{"formula": "TlCu3S2", "sg": "No. 12", "xc": "r2SCAN", "electron effective mass [mₑ]": 0.45}
{"formula": "SrZnAsCl", "sg": "No. 166", "xc": "r2SCAN+rVV10", "electron effective mass [mₑ]": 0.15}
{"formula": "Gd2MgCrO6", "sg": "No. 2", "xc": "r2SCAN+U", "electron effective mass [mₑ]": 3.40}
{"formula": "Ni2SiO6", "sg": "No. 162", "xc": "r2SCAN, without spin-orbit coupling, over all directions", "electron effective mass [mₑ]": 0.57}
{"formula": "HPOF2", "sg": "No. 61", "xc": "r2SCAN+rVV10", "electron effective mass [mₑ]": 1.30}
{"formula": "Cd3MgS4", "sg": "No. 160", "xc": "PBEsol", "electron effective mass [mₑ]": 0.15}
{"formula": "TiPdPb", "sg": "F-43m", "xc": "r2SCAN", "electron effective mass [mₑ]": 1.00}
{"formula": "Au3SbS3", "sg": "No. 161", "xc": "r2SCAN", "electron effective mass [mₑ]": 0.42}
{"formula": "Zn3Fe2O7", "sg": "Cmc21", "xc": "r2SCAN+U", "electron effective mass [mₑ]": 6.10}
{"formula": "Mg2SnGeP4", "sg": "I-4", "xc": "r2SCAN", "electron effective mass [mₑ]": 0.56}
{"formula": "BaSrSn", "sg": "No. 216", "xc": "r2SCAN", "electron effective mass [mₑ]": 0.97}
{"formula": "Li2MnSnCl8", "sg": "No. 10", "xc": "r2SCAN+U+rVV10", "electron effective mass [mₑ]": 0.90}
{"formula": "LiCa2AgCl6", "sg": "No. 146", "case": "pressure: 1 GPa", "xc": "LAK", "electron effective mass [mₑ]": 0.51}
{"formula": "InGa2BAs2P2", "sg": "Cm", "xc": "vdW-DF2", "electron effective mass [mₑ]": 0.09}
{"formula": "GdInI", "sg": "No. 164", "xc": "r2SCAN+rVV10", "electron effective mass [mₑ]": 0.75}
{"formula": "TlFeSbF6", "sg": "No. 1", "xc": "r2SCAN+U", "electron effective mass [mₑ]": 0.91}